First-principles data

Ca5Ge2Si [I4/mcm] by r²SCAN => maximum ρλ over the transport axes 191 ×10⁻¹⁶ Ω m²